Computed values

- rhombohedral Sc3As2 (R-3m): LDA formation energy per atom -1.09 eV atom⁻¹